Simulation summary

- Ti2PtAl3 [Cmmm]: HISS volume of the unit cell 182.1 Å³, number of atoms in the cell 12
- rock-salt HfC: DFT (r2SCAN) volume of the unit cell (8 atoms) 99.93 Å³, volume per atom 12.49 Å³
- BaCu2 [P6/mmm]: r²SCAN+rVV10 volume of the unit cell 72.03 Å³, number of atoms in the cell 3
- CaZrO3 [Cmcm]: r²SCAN+D3(BJ) volume of the unit cell (Z = 4) 249.9 Å³, volume per atom 12.50 Å³
- Y2Mg4C3Se [P2_1/m]: DFT (r2SCAN) volume of the unit cell 1414 Å³, number of formula units Z 8, volume per atom 17.67 Å³
- NbNiCu [P6/mmm]: DFT (r2SCAN) volume of the unit cell 78.96 Å³, number of formula units Z 2
- TaNbMoRh [F-43m]: MACE-MPA-0 (machine-learned potential) volume of the unit cell (Z = 4) 263.5 Å³, volume per atom 16.47 Å³
- WIrO4 [Pmmm]: DFT-PBE volume of the unit cell (Z = 2) 136.0 Å³
- Cu2HgSiS4 [I-42m]: HISS volume of the unit cell 308.7 Å³, number of atoms in the cell 16
- MgGe2O5 [Cmcm]: DFT-PBE volume of the unit cell (Z = 4) 353.3 Å³, volume per atom 11.04 Å³
- AlO [Immm]: PET-OMat-S+D3(BJ) (machine-learned potential) volume of the unit cell 100.8 Å³, number of formula units Z 4
- IrNi3Pt6Al2 [P3m1]: DFT (r2SCAN) volume of the unit cell (12 atoms) 168.1 Å³
- SrGaAlSe4 [P4/nbm]: hybrid DFT (HSE06) volume of the unit cell (Z = 2) 380.1 Å³
- SnWO4 [P-1]: r²SCAN+rVV10 volume of the unit cell 175.8 Å³, number of atoms in the cell 12
- HgSnZn2Te4 [C2/m]: PET-MAD-S 1.6 (machine-learned potential) volume of the unit cell 427.1 Å³, number of atoms in the cell 16
- WPtS2Se2 [C2/m]: rVV10 volume of the unit cell 256.0 Å³, number of atoms in the cell 12
- LiAc2IrO6 [R-3]: DFT (r2SCAN) volume of the unit cell (hexagonal axes, 30 atoms) 380.7 Å³
- Ag5Sn [P-62m]: DFT (r2SCAN) volume of the unit cell 109.4 Å³, number of formula units Z 1, volume per atom 18.24 Å³
- CrCo2 [P2_1/m]: DFT (r2SCAN) volume of the unit cell 61.74 Å³, number of atoms in the cell 6, volume per atom 10.29 Å³
- L12 PtAu3: DFT-PBE volume of the unit cell (4 atoms) 69.27 Å³
- TiTaSi4 [F222]: DFT (LDA) volume of the unit cell 332.8 Å³, number of formula units Z 4, volume per atom 13.87 Å³
- perovskite KUO3: DFT-PBEsol volume of the unit cell (Z = 1) 78.68 Å³
- Ca3Mg21Mn4O32 [Cmmm]: hybrid DFT (HSE06) volume of the unit cell 1231 Å³, number of atoms in the cell 120
- ordered Mg0.5Zn0.5S [I-42d]: PET-OMAD-S (machine-learned potential) volume of the unit cell (16 atoms) 333.6 Å³, volume per atom 20.85 Å³